DFT results

Q: What does r²SCAN give for HfF4 (P42/m)?
A: The average vibrational frequency of the hafnium atoms is 179 cm⁻¹ and the average vibrational frequency of the fluorine atoms is 335 cm⁻¹.

Q: What does r²SCAN give for Cu3AsSe3S (Cm, #8)?
A: The average vibrational frequency of the copper atoms is 125 cm⁻¹, the average vibrational frequency of the arsenic atoms is 173 cm⁻¹, the average vibrational frequency of the selenium atoms is 147 cm⁻¹ and the average vibrational frequency of the sulfur atoms is 248 cm⁻¹.

Q: What does r²SCAN give for Pd3TlH (Pm-3m, #221)?
A: The average vibrational frequency of the palladium atoms is 120 cm⁻¹, the average vibrational frequency of the thallium atoms is 89 cm⁻¹ and the average vibrational frequency of the hydrogen atoms is 414 cm⁻¹.

Task: estimate the r²SCAN result for CuZn2MnSe4 (I-42m, #121).
Answer: average vibrational frequency of the copper atoms 132 cm⁻¹, average vibrational frequency of the zinc atoms 142 cm⁻¹, average vibrational frequency of the manganese atoms 174 cm⁻¹ and average vibrational frequency of the selenium atoms 151 cm⁻¹

Q: What does r²SCAN give for La2ScVS6 (P2_1/c, #14)?
A: The average vibrational frequency of the lanthanum atoms is 100 cm⁻¹, the average vibrational frequency of the scandium atoms is 212 cm⁻¹, the average vibrational frequency of the vanadium atoms is 204 cm⁻¹ and the average vibrational frequency of the sulfur atoms is 226 cm⁻¹.

Task: estimate the r²SCAN result for PdTiF6 (R-3).
Answer: average vibrational frequency of the palladium atoms 159 cm⁻¹, average vibrational frequency of the titanium atoms 357 cm⁻¹ and average vibrational frequency of the fluorine atoms 296 cm⁻¹

Task: estimate the r²SCAN result for Ag5(PO4)Te (P4/nmm).
Answer: average vibrational frequency of the silver atoms 84 cm⁻¹, average vibrational frequency of the phosphorus atoms 600 cm⁻¹, average vibrational frequency of the oxygen atoms 471 cm⁻¹ and average vibrational frequency of the tellurium atoms 111 cm⁻¹

Q: What does r²SCAN give for delafossite LuAgO2 (R-3m, #166)?
A: The average vibrational frequency of the silver atoms is 103 cm⁻¹, the average vibrational frequency of the lutetium atoms is 131 cm⁻¹ and the average vibrational frequency of the oxygen atoms is 429 cm⁻¹.

Task: estimate the r²SCAN result for BaErCuS3 (Cmcm).
Answer: average vibrational frequency of the barium atoms 85 cm⁻¹, average vibrational frequency of the erbium atoms 107 cm⁻¹, average vibrational frequency of the copper atoms 117 cm⁻¹ and average vibrational frequency of the sulfur atoms 236 cm⁻¹

Q: What does r2SCAN+U give for Pr2NiO4 (P42/ncm)?
A: The average vibrational frequency of the praseodymium atoms is 138 cm⁻¹, the average vibrational frequency of the nickel atoms is 253 cm⁻¹ and the average vibrational frequency of the oxygen atoms is 373 cm⁻¹.

Task: estimate the r²SCAN result for Cr2Al (I4/mmm).
Answer: average phonon frequency 258 cm⁻¹, Debye temperature from the first moment of the phonon density of states 495 K, largest phonon DOS gap 13 cm⁻¹, zero-point energy (ZPE) 48.0 meV per atom and heat capacity per unit mass at constant volume and 298 K 0.500 kJ/(kg K)

Task: estimate the r²SCAN result for PbFCl-type HoSF.
Answer: average vibrational frequency of the holmium atoms 119 cm⁻¹, average vibrational frequency of the sulfur atoms 266 cm⁻¹ and average vibrational frequency of the fluorine atoms 282 cm⁻¹

Task: estimate the r2SCAN+rVV10 result for Sc3In3HfSe8 (R-3m, #166).
Answer: average phonon frequency 130 cm⁻¹, Debye temperature from the first moment of the phonon density of states 248 K, largest phonon DOS gap 0 cm⁻¹, zero-point energy (ZPE) 24.1 meV per atom and heat capacity per unit mass at constant volume and 298 K 0.279 kJ/(kg K)

Task: estimate the r²SCAN result for Y2B3C2 (Cmmm, #65).
Answer: average vibrational frequency of the yttrium atoms 176 cm⁻¹, average vibrational frequency of the boron atoms 577 cm⁻¹ and average vibrational frequency of the carbon atoms 639 cm⁻¹

Q: What does r2SCAN+U+rVV10 give for TiOBr (Pmmn)?
A: The average vibrational frequency of the titanium atoms is 261 cm⁻¹, the average vibrational frequency of the oxygen atoms is 420 cm⁻¹ and the average vibrational frequency of the bromine atoms is 120 cm⁻¹.

Q: What does r²SCAN give for Rb3AuGe4 (Pmmn, #59)?
A: The average vibrational frequency of the rubidium atoms is 63 cm⁻¹, the average vibrational frequency of the gold atoms is 72 cm⁻¹ and the average vibrational frequency of the germanium atoms is 141 cm⁻¹.

Task: estimate the r2SCAN+rVV10 result for pyrite-type CdSe2.
Answer: average vibrational frequency of the cadmium atoms 87 cm⁻¹ and average vibrational frequency of the selenium atoms 143 cm⁻¹

Q: What does r2SCAN+U+rVV10 give for NH4FeBr3 (P1, #1)?
A: The average vibrational frequency of the nitrogen atoms is 586 cm⁻¹, the average vibrational frequency of the hydrogen atoms is 1682 cm⁻¹, the average vibrational frequency of the iron atoms is 147 cm⁻¹ and the average vibrational frequency of the bromine atoms is 99 cm⁻¹.

Q: What does r2SCAN+rVV10 give for 2H-NbSe2 (P6_3/mmc, #194)?
A: The average vibrational frequency of the niobium atoms is 195 cm⁻¹ and the average vibrational frequency of the selenium atoms is 167 cm⁻¹.

Task: estimate the r2SCAN+rVV10 result for CsHBrCl (Ima2, #46).
Answer: average vibrational frequency of the cesium atoms 53 cm⁻¹, average vibrational frequency of the hydrogen atoms 895 cm⁻¹, average vibrational frequency of the bromine atoms 77 cm⁻¹ and average vibrational frequency of the chlorine atoms 132 cm⁻¹

Task: estimate the r²SCAN result for CuCr4GeS8 (F-43m, #216).
Answer: average vibrational frequency of the copper atoms 125 cm⁻¹, average vibrational frequency of the chromium atoms 235 cm⁻¹, average vibrational frequency of the germanium atoms 171 cm⁻¹ and average vibrational frequency of the sulfur atoms 266 cm⁻¹

Task: estimate the r²SCAN result for Zn3Ga2Cr12S24 (I-4m2, #119).
Answer: average vibrational frequency of the zinc atoms 152 cm⁻¹, average vibrational frequency of the gallium atoms 180 cm⁻¹, average vibrational frequency of the chromium atoms 237 cm⁻¹ and average vibrational frequency of the sulfur atoms 277 cm⁻¹

Q: What does r2SCAN+rVV10 give for AcHICl (R3m)?
A: The average vibrational frequency of the actinium atoms is 90 cm⁻¹, the average vibrational frequency of the hydrogen atoms is 902 cm⁻¹, the average vibrational frequency of the iodine atoms is 82 cm⁻¹ and the average vibrational frequency of the chlorine atoms is 160 cm⁻¹.

Q: What does r2SCAN+U give for CdCo(AsO4)(OH) (Pnma, #62)?
A: The average vibrational frequency of the cadmium atoms is 103 cm⁻¹, the average vibrational frequency of the cobalt atoms is 216 cm⁻¹, the average vibrational frequency of the hydrogen atoms is 1703 cm⁻¹, the average vibrational frequency of the arsenic atoms is 322 cm⁻¹ and the average vibrational frequency of the oxygen atoms is 446 cm⁻¹.